Calculated properties

Task: estimate the r2SCAN + SOC result for electrons in Mg2C3 (space group Pnnm).
Answer: highest power factor over relaxation time (300 K) 7.4 ×10¹⁰ W/(m K² s), highest power factor over relaxation time (600 K) 21 ×10¹⁰ W/(m K² s) and highest power factor over relaxation time (900 K) 38 ×10¹⁰ W/(m K² s)

Q: What does r2SCAN give for orthorhombic NiRu5Ga6 (space group Immm, No. 71)?
A: The nearest neighbours (Ru–Ga) is 2.51 Å and the nearest neighbours (Ni–Ga) is 2.60 Å.

Task: estimate the r2SCAN+U+rVV10 result for botallackite (copper oxychloride).
Answer: mean Bader charge (Cu) 1.25 e, mean Bader charge (O) -1.19 e, mean Bader charge (H) 0.60 e and mean Bader charge (Cl) -0.73 e

Task: estimate the HSE06 result for triclinic Sr2ScTaSi2O10 (space group P-1, No. 2).
Answer: net magnetic moment 0.00 μB/atom

Q: What does r2SCAN give for orthorhombic SrPd5Ge3 (space group Cmcm, No. 63)?
A: The states at the Fermi level is 0.40 per eV per atom.

Task: estimate the r2SCAN+rVV10 result for tetragonal RbAmSe4 (space group P4/nbm, No. 125).
Answer: volume 28.4 Å³/atom

Task: estimate the r2SCAN result for monoclinic Ca2LaNbO6 (space group C2/m, No. 12).
Answer: lowest optical phonon at the zone centre (negative if imaginary) -56.17 cm⁻¹, mean electronic relative permittivity 4.324 and long-wavelength refractive index (mean over directions) 2.079

Task: estimate the LDA result for orthorhombic MoWPt4 (space group Pmmn, No. 59).
Answer: computed band gap 0.00 eV

Q: What does r2SCAN+U give for triclinic Ni6O7 (space group P-1, No. 2)?
A: The mean Bader basin volume (Ni) is 8.2 Å³ and the mean Bader basin volume (O) is 10.7 Å³.

Task: estimate the r2SCAN with HSE06 band edges result for Ti replacing Nb in trigonal Ba3MgNb2O9 (barium magnesium niobate) (space group P-3m1, No. 164).
Answer: zero phonon line (electron capture at charge 0) 3.29 eV, relaxation energy (electron capture at charge 0) 1.23 eV, mean phonon energy (electron capture at charge 0) 55 meV, lower bound on the Huang Rhys factor (electron capture at charge 0) 22.6, classical barrier to nonradiative capture (electron capture at charge 0) 0.86 eV and emission peak if radiative (electron capture at charge 0) 2.06 eV

Q: What does r2SCAN give for BaSrNi4Sn2 (space group P-6m2)?
A: The quadrupole coupling size (Sr) is 57.7 MHz, the highest NQR line (Sr) is 9.61 MHz, the field gradient Vzz (Sn) is 20.4 ×10²¹ V/m² and the field gradient's asymmetry (Sn) is 0.00.

Task: estimate the r2SCAN result for monoclinic Ca2Zn3In (space group Cm, No. 8).
Answer: states at the Fermi level per eV per atom of its element (Ca 3d) 0.50, states at the Fermi level per eV per atom of its element (Zn 3d) 0.006, states at the Fermi level per eV per atom of its element (In 5s) 0.027 and states at the Fermi level per eV per atom of its element (In 5p) 0.47

Q: What does r2SCAN+rVV10 shifted to the HSE06 gap give for triclinic C30H30Er2N2O16 (space group P-1, No. 2)?
A: The refractive index at 589 nm (at 42° from c) is 1.73, the refractive index at 589 nm (nearly perpendicular to the bc plane) is 1.76 and the refractive index at 589 nm (at 15° from b) is 1.79.

Task: estimate the r2SCAN result for rhombohedral Li2MgHg4Cd (space group R-3m, No. 166).
Answer: colour CIELAB (L*) 92, colour CIELAB (a*) -1, colour CIELAB (b*) -3 and colour CIELAB (C*) 3

Q: What does r2SCAN+U and HSE06 give for Zn2Co3O8 (space group P63mc)?
A: The static dielectric constant is 13.0.

Task: estimate the r2SCAN with HSE06 band edges result for a Ru interstitial in hexagonal LiMg2RuH7 (space group P63/mmc, No. 194) (in equilibrium with the phases into which the crystal would decompose).
Answer: formation energy with Fermi level at valence band top (charge -3) 14.79 eV and formation energy with Fermi level at valence band top (charge -4) 18.88 eV

Task: estimate the r2SCAN+rVV10 result for hexagonal K2S (potassium sulphide) (space group P63/mmc, No. 194).
Answer: hole mass (in the ab plane) 1.7 m_e and hole mass (along c) 0.47 m_e

Q: What does r2SCAN + SOC give for positive charge carriers (holes) in tetragonal Hf3SiO8 (space group I-42m, No. 121)?
A: The Seebeck coefficient at 600 K (doping 1e+18 per cm³) is 822 μV/K, the Seebeck coefficient at 600 K (doping 1e+19 per cm³) is 624 μV/K, the Seebeck coefficient at 600 K (doping 1e+20 per cm³) is 426 μV/K and the Seebeck coefficient at 600 K (doping 1e+21 per cm³) is 235 μV/K.

Q: What does r2SCAN shifted to the HSE06 gap give for BaCaGeO4 (space group P21/m)?
A: The refractive index at long wavelengths is 1.76, the electronic permittivity is 3.11, the refractive index at 589 nm is 1.79, the birefringence at long wavelengths is 0.055, the birefringence at 589 nm is 0.057 and the Abbe number is 48.

Task: estimate the PBEsol result for the (110) surface of Ca3Pd4Bi2 (space group C2/m) (8.4 Å film).
Answer: work function 3.57 eV

Task: estimate the r2SCAN+U result for FeV2O4 (space group Fd-3m).
Answer: shear modulus 57 GPa and Young's modulus 155 GPa

Q: What does r2SCAN give for Ni3C2 (space group P-3m1)?
A: The density is 7.49 g/cm³, the cohesive energy is 5.28 eV/atom and the states at Fermi level is 0.607 per eV per atom.

Q: What does r2SCAN+rVV10 give for orthorhombic Ba2SrIr (space group Cmcm, No. 63)?
A: The resistivity times mean free path along worst axis is 64.1 ×10⁻¹⁶ Ω m² and the spin polarisation of current is 5 %.

Task: estimate the r2SCAN result for tetragonal Y4SnGe2 (space group I-42d, No. 122).
Answer: elastic constant (C11) 139 GPa, elastic constant (C12) 29.7 GPa, elastic constant (C13) 30.3 GPa, elastic constant (C33) 152 GPa, elastic constant (C44) 36.5 GPa and elastic constant (C66) 29.5 GPa

Q: What does r2SCAN give for the monoclinic Li7Ta11N16 (010) surface (space group P2/m, No. 10) (slab: large)?
A: The adsorption energy of H by r2SCAN is -1.39 eV.

Task: estimate the r2SCAN result for tetragonal Ti2Ni2Cu2InAl (space group P-4m2, No. 115).
Answer: electrons per atom (filled shells, Ti 3d) 3.0, band centre from the Fermi level (filled shells, Ti 3d) -2.07 eV, electrons per atom (filled shells, Ni 3d) 8.9, band centre from the Fermi level (filled shells, Ni 3d) -2.07 eV, electrons per atom (filled shells, Cu 3d) 9.7 and band centre from the Fermi level (filled shells, Cu 3d) -3.63 eV

Q: What does PBE0 give for Sr on Hf's site next to a vacancy of O in HfZrO4 (space group Pc) (an ordered alloy)?
A: The transition level above valence band (0/-1) is 4.61 eV, the transition level above valence band (-1/-2) is 5.18 eV and the transition level above valence band (-2/-4) is 5.77 eV.

Q: What does r2SCAN give for monoclinic Hf2Zr3NbN6 (space group C2/m, No. 12)?
A: The states at Fermi level with spin-orbit coupling is 0.31 per eV per atom and the cohesive energy with spin-orbit coupling is 7.12 eV/atom.

Task: estimate the HSE06 result for In6TeO12 (space group R-3).
Answer: computed band gap 2.87 eV

Task: estimate the PBEsol result for tetragonal Zr4N2O5 (space group I4cm, No. 108) (+2% biaxial strain in the (110) plane).
Answer: static dielectric constant 30.5

Task: estimate the r2SCAN result for tetragonal KTl(CN)4 (potassium tetracyanothallate(III)) (space group I41/a, No. 88).
Answer: mean on site force constant (K) 18 N/m, mean on site force constant (Tl) 185 N/m, mean on site force constant (C) 710 N/m and mean on site force constant (N) 630 N/m

Q: What does r2SCAN give for tetragonal HfW2CrN2 (space group P4mm, No. 99)?
A: The density is 14.64 g/cm³, the mean distance to the nearest neighbour is 2.131 Å, the lattice constant a is 3.049 Å, the lattice constant c is 7.636 Å and the mean distance from the Hf site to its 5 nearest neighbours is 2.208 Å.